Simulation summary

Ca₂Ir₂Pt intermetallic in Immm, orthorhombic / r2SCAN meta-GGA / cell volume: 207.0 Å³ / number of atoms in the cell: 10 / volume per atom: 20.70 Å³
MoSiN₄ in P6̄m2, hexagonal / r2SCAN meta-GGA / unit-cell volume: 52.02 Å³ / number of atoms in the cell: 6